Sr2EuMgSi2O8 (P-1) by r2SCAN (remark: the magnetic order is undecided) => largest atom-resolved magnetic moment 6.71 μ_B, net magnetization 0.46 T, lowest energy among non-FM spin configurations, referenced to FM 0.0 meV per magnetic atom
Ti6Al2C (#164) by r2SCAN (remark: the magnetic order is undecided) => largest atom-resolved magnetic moment 0.24 μ_B, net magnetization 0.00 T, abs(P(E_F)) 0.00 %, lowest energy among non-FM spin configurations, referenced to FM -3 meV per magnetic atom
Sc7In8NbF48 (R-3) by PBE0 (remark: the magnetic order is undecided) => largest atom-resolved magnetic moment 1.05 μ_B, net magnetization 0.02 T
LiFe3Ni12 (#123) by r2SCAN => largest atom-resolved magnetic moment 3.17 μ_B, net magnetization 1.16 T, abs(P(E_F)) 45 %, lowest energy among non-FM spin configurations, referenced to FM 14 meV per magnetic atom